Simulation summary

Ta8MoGa2Sn (Cccm) by r2SCAN → conventional cell volume 835.7 Å³, number of formula units Z 4
Zn9CuNi12RbSb2 (P4/nmm) by r2SCAN → volume of the unit cell 709.5 Å³, number of formula units Z 2
CuTiGe (Pnma) by r2SCAN → unit-cell volume 172.4 Å³, number of formula units Z 4
Ni3As2 (Cmcm) by r2SCAN+rVV10 → unit cell volume (Z = 4) 258.6 Å³
BaNa4S2Cl2 (P4/mmm) by PET-MAD-S 1.6 (machine-learned potential) → volume of the unit cell (9 atoms) 268.0 Å³
Nb2SrO4 (Pbcm) by r2SCAN → unit cell volume 375.2 Å³, number of formula units Z 4, volume per atom 13.40 Å³
Pd2BC2 (I4/mmm) by MACE-MPA-0 (machine-learned potential) → cell volume 107.2 Å³, number of atoms in the cell 10
Pt3Ge (C2/m) by PBEsol → unit cell volume 240.2 Å³, number of formula units Z 4
Ti4MoWC4 (Pm) by r2SCAN → unit-cell volume 116.1 Å³, number of formula units Z 1
Cu2As (P4/nmm) by r2SCAN → volume of the unit cell 83.88 Å³, number of atoms in the cell 6
AgAu4 (C2/m) by r2SCAN → volume of the unit cell 174.7 Å³, number of formula units Z 2, volume per atom 17.47 Å³
C12H12N2Te2 (P-1) by HSE06+D3 → volume of the unit cell (28 atoms) 327.5 Å³